[LDA] AlMn [Pm-3m], substitutional vanadium impurity at the Mn site, 1 in 16: electronic DOS in a window of about ±0.4 eV centered on the Fermi energy = 1.153 states/eV per atom, DOS spin polarization near E_F = -55.24 %, cell spin magnetic moment = 31.82 μ_B, largest local spin magnetic moment μ_spin = 2.083 μ_B
[r²SCAN] Pt4Si [I4/m]: Pt 5d PDOS per atom integrated over occupied states = 9.0, occupied Pt 5d band center relative to the Fermi level = -3.45 eV, Si 3p PDOS per atom integrated over occupied states = 2.7, occupied Si 3p band center relative to the Fermi level = -5.93 eV